Computed values

DFT (r2SCAN) predicts that LaPb₃/H-terminated diamond (110) has an energy per unit interface area of -0.22 J/m².